First-principles data

Rb₂H(BH₄) in Imm2, #44 by DFT (r2SCAN) -> quadrupole coupling size (B) 0.148 MHz, highest NQR line (B) 0.081 MHz
amorphous Sr0.6Ti0.4O1.4 on 4H-SiC by r2SCAN with hybrid band edges (remark: a learned potential made the glass; this method failed a lab check: barrier for electrons) -> electron barrier 0.127 eV
TlGdSe2 in R-3m, neutral Tl vacancy, Tl-rich by r2SCAN+rVV10 -> unrelaxed formation energy 1.21 eV
Ni₁₂ZnGa₃ in P4/mmm, #123 by DFT (r2SCAN) -> net moment 0.27 μB/atom
Rh7Sn in Fm-3m by HSE12s (remark: doubtful) -> density of states within about 0.2 eV of the Fermi level 0.883 states/eV per atom
CuCrTeO₆ in P4₂nm, #102 by DFT (r2SCAN) -> rms displacement at 298 K (O, c) 0.065 Å, rms displacement at 298 K (O, perpendicular to c) 0.086 Å
GeSeS in P21/c by r2SCAN+rVV10 -> elastic constant (C11) 27.9 GPa, elastic constant (C12) 8.4 GPa, elastic constant (C13) 2.7 GPa, elastic constant (C22) 24.1 GPa, elastic constant (C23) 17.1 GPa, elastic constant (C33) 63.4 GPa
Zr5TiN2 in Pmn21 by DFT (r2SCAN) -> volume 17.3 Å³/atom